LaPO4 (#180), (21-30)-oriented surface, terminated by O (out of LaPO6) over O, LaP (out of La2P2O2), O, 3 O (out of LaPO6), O, O, La2P2O (out of La2P2O2) and O, from the bulk band edges by r²SCAN -> surface ionization potential (IP) 7.6 eV
InGa3As2Sb2 (R3m), on the lattice of InAl3As2Sb2 by r²SCAN -> lowest Γ-point phonon frequency excluding acoustic modes (imaginary reported as negative) 38.57 1/cm